First-principles data

compound & space group & method & remark & result \\
\hline
Ga4InP5 & R3m & MACE-MPA-0 (machine-learned potential) & - & conventional cell volume (hexagonal axes) 661.3 Å³; number of formula units Z 3 \\
AlB2-type B2Nb & - & LAK & - & conventional cell volume 28.22 Å³; number of formula units Z 1 \\
ordered Hf0.75Ti0.25O2 & Pmm2 & SevenNet-l3i5 (machine-learned potential) & - & conventional cell volume (12 atoms) 132.9 Å³ \\
AuCrS2 & R-3m & MACE-MPA-0 (machine-learned potential) & not the ground state & conventional cell volume (hexagonal axes, Z = 3) 213.6 Å³ \\
Nb5Ta6 & C2/m & PET-OMAD-S (machine-learned potential) & - & conventional cell volume (Z = 2) 387.7 Å³ \\
AsBa2Ca2Li4Sb3 & Cm & r²SCAN & - & conventional cell volume 646.2 Å³; number of atoms in the cell 24 \\
LiSe & P6_3/mmc & r²SCAN+rVV10 & - & conventional cell volume 153.3 Å³; number of atoms in the cell 8 \\
AsNbS & Immm & r²SCAN & - & conventional cell volume (12 atoms) 211.3 Å³ \\